* Sr2YNbO6 in P21/c: Slack's formula on r2SCAN's elastic constants phonon thermal conductivity at T = 300 K (Slack model) 8.3 W/mK